Computed values

In2BaGe (Cmcm, No. 63) | DFT (r2SCAN) | mean Bader basin volume (Ba) 30.3 Å³ | mean Bader basin volume (In) 30.9 Å³ | mean Bader basin volume (Ge) 28.6 Å³
WN(0001) [P-6m2] on CuAlSe2(103) [I-42d] | r2SCAN+rVV10 (remark: this method failed a lab check: work of separation) | work of separation 2.87 J/m²
Hf3Te2(001) [I4/mmm]/MgO(100) [Fm-3m] | r2SCAN+rVV10 with HSE06 band edges (remark: this method failed a lab check: a barrier's change between two metals on one substrate) | electron barrier 4.55 eV | hole barrier 2.14 eV
Y3O4Cl (Cmcm, No. 63), T/K = 600 | DFT (r2SCAN) | median free path (heat carriers) 2.6 nm | median speed (heat carriers) 2.7 km/s | median lifetime (heat carriers) 1.0 ps
NaI(110) [Fm-3m] on ScNiBi(110) [F-43m], coincidence cell 2 | r2SCAN+rVV10 | work of separation 1.04 J/m² | shortest distance across 2.70 Å | interface dipole -1.38 eV
Zn2Ni5V (I4/mmm, No. 139) | DFT (r2SCAN) (remark: metallic, and in good metals electrons carry most of the heat) | bulk over shear modulus 2.12 | longitudinal sound speed 6.06 km/s | transverse sound speed 3.26 km/s | mean sound speed 3.64 km/s | Debye temperature 484 K | minimum lattice thermal conductivity 1.4 W/(m K)
α-quartz SiO2 (P3221), As on Si's site next to interstitial H | PBE0 | transition level above valence band (0/-2) 7.37 eV
U2Tl5Br12 (C2/m, No. 12) | r2SCAN+U | net magnetic moment 0.26 μB per atom
MgC2 (C2/m, No. 12) | PET-MAD-S 1.6+D3(BJ) (machine-learned potential) | lowest optical phonon at the zone centre (negative if imaginary) 165.8 cm⁻¹
In9Rh2Ba (P6/mmm, No. 191) | DFT (r2SCAN) | resistivity times mean free path along worst axis 47.6 ×10⁻¹⁶ Ω m²
NiMgPr2O6 (P21/c, No. 14) | DFT (r2SCAN) (remark: 4f moments left out) | net magnetic moment 0.00 μB per atom
ZrCo2Ge (P63/mmc, No. 194) | DFT (r2SCAN) | shear modulus 87 GPa | Young's modulus 219 GPa
WInBiSe5 (P-1, No. 2) | r2SCAN+rVV10 | formation energy -0.52 eV per atom
SrSi7P10 (P1, No. 1), Co at the Sr position | r2SCAN with HSE06 band edges | unpaired electrons (charge +2) 1 | unpaired electrons (charge +1) 2 | unpaired electrons (charge 0) 1 | unpaired electrons (charge -1) 2
rhombohedral DyOF, C at the O position | r2SCAN with HSE06 band edges (remark: further charges may be stable; 4f levels left out) | transition level above valence band (-1/-2) 4.29 eV | transition level below conduction band (-1/-2) 2.37 eV
Zn2Ag3 (C2/c, No. 15) | DFT (r2SCAN) | resistivity times mean free path along worst axis 11.5 ×10⁻¹⁶ Ω m²